DFT results

TlCr2HfO8 [P2/c, No. 13] by r2SCAN+U → energy above hull 77 meV/atom, states at Fermi level 0.08 per eV per atom, unenhanced Sommerfeld coefficient 2.2 mJ/(mol K²), density 4.98 g/cm³, formation energy with spin-orbit coupling -2.126 eV/atom
Ca3Zn2Al4 [C2/m, No. 12] by DFT (r2SCAN) → energy above hull 28 meV/atom, cohesive energy 2.94 eV/atom, states at Fermi level 0.33 per eV per atom, unenhanced Sommerfeld coefficient 7.02 mJ/(mol K²), density 3.01 g/cm³
MgIn4Bi [Cmcm, No. 63] by DFT (r2SCAN) → energy above hull 116 meV/atom, cohesive energy 2.25 eV/atom, states at Fermi level 0.48 per eV per atom, unenhanced Sommerfeld coefficient 6.78 mJ/(mol K²), density 7.08 g/cm³, formation energy with spin-orbit coupling 0.023 eV/atom
BaNiSn3 [I4mm], +2% biaxial strain in the (001) plane, other dimensions held by PBEsol+DMFT → electronic heat capacity coefficient γ 5.050 mJ/(mol K²)
Mn3Ni [I4/mmm, No. 139], at a pressure of 2 GPa by PBEsol+DMFT → electronic heat capacity coefficient γ 27.492 mJ/(mol K²)
RbNaCuF6 [Ima2, No. 46] by DFT (r2SCAN) → energy above hull 56 meV/atom, cohesive energy 3.34 eV/atom, states at Fermi level 0.66 per eV per atom, unenhanced Sommerfeld coefficient 13.95 mJ/(mol K²), density 3.57 g/cm³
YCo2Ga3 [P6/mmm, No. 191], temperature: 300 by PET-OMat, anharmonic (SCPH), at 300 K, on a structure that the potential relaxed and DFT didn't → volume at 300 K by SCPH in a learned potential 15.98 Å³ per atom, vibrational entropy at 300 K by SCPH in a learned potential 208.8 J/(mol K)
a-Si9C59H32 (density 2.151 g/cm³) by r2SCAN+rVV10 (remark: a learned potential made the glass) → vibrational entropy at 300 K 0.744 k_B per atom, zero-point energy 200 meV/atom
Sc4Zr2N3S3 [C2/c, No. 15] by DFT (r2SCAN) → energy above hull 47 meV/atom, cohesive energy 6.27 eV/atom, states at Fermi level 0.26 per eV per atom, unenhanced Sommerfeld coefficient 7.3 mJ/(mol K²), density 4.77 g/cm³
HfMn2P2 [I4/mmm, No. 139] by PBEsol+DMFT → electronic heat capacity coefficient γ 10.225 mJ/(mol K²)
NiMn5N5 [P4/mmm, No. 123] by r2SCAN, harmonic → ratio of the lowest phonon gap's upper edge to its lower (1 if there is no gap) by r2SCAN 1.03, zero-point energy by r2SCAN 59.3 meV per atom, vibrational entropy at 298 K by r2SCAN 217 J/(mol K), harmonic heat capacity per volume at 298 K by r2SCAN 3.54 MJ/(m³·K)
ZrTiCu [P4/nmm] by PBEsol+DMFT → electronic heat capacity coefficient γ 4.794 mJ/(mol K²)
Ni2GaS3 [Cc, No. 9] by PBEsol+DMFT → electronic heat capacity coefficient γ 21.642 mJ/(mol K²)
TaCo [R-3m, No. 166] by DFT (r2SCAN) → energy above hull 68 meV/atom, cohesive energy 6.48 eV/atom, states at Fermi level 0.85 per eV per atom, unenhanced Sommerfeld coefficient 4.00 mJ/(mol K²), density 14.28 g/cm³, formation energy with spin-orbit coupling -0.145 eV/atom
TaRhSn [F-43m, No. 216] by DFT (r2SCAN) → vibrational entropy (50 K) 8.4 J/(mol K), vibrational entropy (100 K) 32.1 J/(mol K), vibrational entropy (200 K) 72.6 J/(mol K), vibrational entropy (298 K) 100.2 J/(mol K), vibrational entropy (600 K) 150.9 J/(mol K), vibrational entropy (1000 K) 189.0 J/(mol K)
Mo2RuPd [I4/mmm] by DFT (r2SCAN) → energy above hull 71 meV/atom, cohesive energy 5.39 eV/atom, states at Fermi level 0.51 per eV per atom, unenhanced Sommerfeld coefficient 4.76 mJ/(mol K²), density 11.27 g/cm³